Simulation summary

According to PBEsol, HgGeO3 [C2/m, monoclinic] has a volume of the unit cell (Z = 4) of 243.2 Å³.
According to r2SCAN, CeY11Co35GaB24 [Cm, monoclinic] has a volume of the unit cell of 1562 Å³, a number of atoms in the cell of 144 and a volume per atom of 10.85 Å³.
According to r2SCAN+U, NaCuNi3O8 [P63/mmc] has a volume of the unit cell (Z = 2) of 310.4 Å³.
According to PBEsol, Cd6S5Te [R3] has a volume of the unit cell (hexagonal axes) of 942.6 Å³ and a number of atoms in the cell of 36.
According to PBEsol, palladium titanium nickel germanide (Pd2TiNiGe2) [P-6m2, hexagonal] has a volume of the unit cell of 85.15 Å³ and a number of atoms in the cell of 6.
According to r2SCAN+U, sodium plutonium fluoride (NaPu2F6) [I4/mmm, tetragonal] has a volume of the unit cell of 277.7 Å³, a number of formula units Z of 2 and a volume per atom of 15.43 Å³.
According to PBEsol, ErCuAl intermetallic [P-62m, hexagonal] has a volume of the unit cell of 165.1 Å³ and a number of formula units Z of 3.
According to r2SCAN+U+rVV10, manganese tungsten chloride (MnWCl5) [C2221, orthorhombic] has a volume of the unit cell (Z = 4) of 691.6 Å³ and a volume per atom of 24.70 Å³.
According to PBE, potassium lithium oxide (KLi5O3) [Pmma, orthorhombic] has a volume of the unit cell of 237.1 Å³ and a number of atoms in the cell of 18.
According to r2SCAN+rVV10, TlAsSe3 [P21, monoclinic] has a volume of the unit cell (10 atoms) of 290.0 Å³ and a volume per atom of 29.00 Å³.
At the WC level, lithium tantalum telluride (LiTaTe2) [P63/mmc, hexagonal] shows a volume of the unit cell (8 atoms) of 176.8 Å³ and a volume per atom of 22.10 Å³.
At the PBE+D3(BJ) level, hafnium vanadium selenide (Hf3V2Se10) [P-3m1, trigonal] shows a volume of the unit cell (Z = 1) of 330.8 Å³.
According to LDA, potassium palladium bromide (K2PdBr4) [P4/mmm, tetragonal] has a volume of the unit cell (7 atoms) of 211.6 Å³ and a volume per atom of 30.23 Å³.
According to MACE-MPA-0 (machine-learned potential), In5GaSb6 [C2] has a volume of the unit cell (Z = 2) of 838.9 Å³ and a volume per atom of 34.95 Å³.
According to SevenNet-l3i5 (machine-learned potential), silver scandium tin oxide (AgScSnO4) [I-4, tetragonal] has a volume of the unit cell of 261.4 Å³ and a number of atoms in the cell of 14.
At the PBEsol level, uranium platinum silicide (UPt2Si2) [I4/mmm, tetragonal] shows a volume of the unit cell (10 atoms) of 164.6 Å³.